DFT results

BaZnTe2O7 (Ama2)
functional: DFT (PBEsol)
calculated band gap: 1.81 eV

TaPdZn2 (P4/mmm), (110)-oriented surface, 10.1-Å-thick slab
functional: hybrid DFT (HSE06)
calculated band gap: 0.00 eV